Task: estimate the DFT-PBEsol result for tetragonal titanium monosilicide (P4/mmm) (cell parameters taken from TiAl).
Answer: resistivity times mean free path, ρλ (along c) 10.26 10⁻¹⁶ Ω m²